DFT results

## GaLiRb2Br6 in Fm-3m
r2SCAN+rVV10 results
unit-cell volume (Z = 4): 1148 Å³

## Nb2BiS4 in Imm2
r2SCAN+rVV10 results
cell volume: 295.4 Å³
number of formula units Z: 2
volume per atom: 21.10 Å³

## AlGaP2 in P-4m2
PET-OMat-S+D3(BJ) (machine-learned potential) results
conventional cell volume (8 atoms): 161.7 Å³
volume per atom: 20.21 Å³

## Pb3CdSe2Te2 in C2/m
PET-OMAD-S (machine-learned potential) results
volume of the conventional unit cell: 467.3 Å³
number of atoms in the cell: 16

## MnMoWV in P42/mmc
r2SCAN results
cell volume V (Z = 2): 111.0 Å³
volume per atom: 13.87 Å³

## AlGaAg2O4 in I-4
PBEsol results
volume of the conventional unit cell (16 atoms): 207.3 Å³

## Bi8As8O23 in P1
r2SCAN+rVV10 results
conventional cell volume: 593.2 Å³
number of formula units Z: 1
volume per atom: 15.21 Å³

## anti-ThCr2Si2-type BiLa2O2
MACE-MPA-0 (machine-learned potential) results
conventional cell volume: 235.6 Å³
number of atoms in the cell: 10

## InAlPSb in R3m
PET-OMAD-S (machine-learned potential) results
unit cell volume (hexagonal axes): 321.4 Å³
number of atoms in the cell: 12

## Ba7NiW8O32 in P1
B3LYP results
unit cell volume (48 atoms): 833.8 Å³

## Pd2AgRu in Fm-3m
PET-OMat-S (machine-learned potential) results
unit cell volume: 255.1 Å³
number of atoms in the cell: 16
volume per atom: 15.94 Å³

## Tl4SeCl2 in Cc
r2SCAN+rVV10 results
unit-cell volume: 843.9 Å³
number of atoms in the cell: 28

## Nb2W2Se7Te in Pm
optB88-vdW results
volume of the conventional unit cell: 275.9 Å³
number of atoms in the cell: 12

## Cr5Ge3 in I4/mcm
PBE results
unit cell volume: 417.6 Å³
number of formula units Z: 4

## TaSn3S5Se3 in Pm
optB88-vdW results
cell volume (Z = 1): 298.6 Å³

## YInSc2N4 in Cmmm
PBEsol results
volume of the unit cell (16 atoms): 197.3 Å³
volume per atom: 12.33 Å³

## WSc6O12 in R-3
r2SCAN results
volume of the unit cell (hexagonal axes, 57 atoms): 651.3 Å³
volume per atom: 11.43 Å³

## PdTeSe in C2/m
PBE results
conventional cell volume: 273.3 Å³
number of atoms in the cell: 12

## PtPbTe in P213
r2SCAN results
unit cell volume: 297.0 Å³
number of atoms in the cell: 12
volume per atom: 24.75 Å³

## ZnVNb2 in P4/mmm
MACE-MPA-0 (machine-learned potential) results
volume of the unit cell (4 atoms): 63.85 Å³
volume per atom: 15.96 Å³

## WMgS4 in P2/c
LDA results
unit cell volume (12 atoms): 233.5 Å³

## AgAlS2 (silver aluminum disulfide) in P3m1
HSE06 results
cell volume: 73.42 Å³
number of atoms in the cell: 4

## ZnAg2SiSe3S in P1
LDA results
unit cell volume (Z = 1): 174.5 Å³

## PbFCl-type lanthanum oxyiodide in P4/nmm
PET-OMat-S+D3(BJ) (machine-learned potential) results
remark: doubtful: it relaxed to a cell whose proportions differ from the given one's by over 8%
unit cell volume (Z = 2): 153.9 Å³
volume per atom: 25.65 Å³

## Ir2SnO7 in P21/c
r2SCAN+rVV10 results
unit cell volume (80 atoms): 876.0 Å³
volume per atom: 10.95 Å³

## Pb3Zn2STe4 in R3m
optPBE-vdW results
volume of the unit cell (hexagonal axes): 953.2 Å³
number of atoms in the cell: 30

## In2Se3 (diindium triselenide) in Cc
r2SCAN+rVV10 results
volume of the unit cell (Z = 4): 581.0 Å³

## alpha-indium(I) chloride in P213
PBEsol results
unit cell volume (Z = 32): 1753 Å³
volume per atom: 27.39 Å³

## C16H20N10O8Zn in P-1
r2SCAN+rVV10 results
unit cell volume (Z = 1): 573.6 Å³

## AgTaO3 (silver tantalate) in R-3c
RPBE results
unit cell volume (hexagonal axes, 30 atoms): 385.2 Å³

## Ru2La5 in C2/c
r2SCAN results
cell volume: 843.6 Å³
number of formula units Z: 4

## CoNi2KO6 in C2/m
r2SCAN+U results
unit cell volume: 256.6 Å³
number of formula units Z: 2
volume per atom: 12.83 Å³